Simulation summary

Cs2BaSnTe4 (space group I-42m) by r2SCAN+rVV10 -> conventional cell volume (16 atoms) 679.8 Å³
PdCuIn$_2$Sn$_4$ (space group P2/m) by PET-OMat-S (machine-learned potential) -> unit cell volume 199.4 Å³, number of formula units Z 1, volume per atom 24.93 Å³
thortveitite-type Mg$_2$As$_2$O$_7$ (space group C2/m) by r2SCAN meta-GGA -> volume of the conventional unit cell 259.6 Å³, number of atoms in the cell 22
SrCeSiO$_5$ (space group C2/c) by r2SCAN meta-GGA -> unit-cell volume 475.5 Å³, number of formula units Z 4
TaAs (space group I41md) by HSE06 hybrid DFT -> unit cell volume 137.5 Å³, number of atoms in the cell 8
Nb2BiCsO7 (space group No. 26) by r2SCAN meta-GGA -> volume of the conventional unit cell 343.4 Å³, number of formula units Z 2, volume per atom 15.61 Å³
wurtzite AlAs (space group P63mc) by DFT (PBEsol) -> unit cell volume 91.65 Å³, number of atoms in the cell 4, volume per atom 22.91 Å³
WNbCr2N4 (space group No. 156) by DFT (PBEsol) -> cell volume V (Z = 1) 87.58 Å³
MnCo$_2$Ni$_8$ (space group C2/m) by r2SCAN meta-GGA -> conventional cell volume (Z = 2) 237.8 Å³
La$_2$O$_2$(SO$_4$) (space group C2/c) by BEEF-vdW -> unit cell volume 511.6 Å³, number of formula units Z 4
LiAgAl$_2$Te$_4$ (space group I$\bar{4}$2m) by r2SCAN+rVV10 -> volume of the unit cell 475.3 Å³, number of formula units Z 2, volume per atom 29.70 Å³
α-GaN by DFT-LDA -> volume of the unit cell (Z = 2) 44.89 Å³, volume per atom 11.22 Å³
Al$_2$SeO$_6$ (space group P321) by r2SCAN meta-GGA -> cell volume V 240.0 Å³, number of formula units Z 3
Ir$_4$Co (space group R$\bar{3}$m) by N12 -> volume of the conventional unit cell (hexagonal axes, 15 atoms) 202.3 Å³, volume per atom 13.48 Å³
WGaI6 (space group F-43m) by SOGGA -> volume of the unit cell 1222 Å³, number of atoms in the cell 32
CuGaW$_2$O$_8$ (space group P2) by DFT (PBEsol) -> volume of the conventional unit cell 127.6 Å³, number of formula units Z 1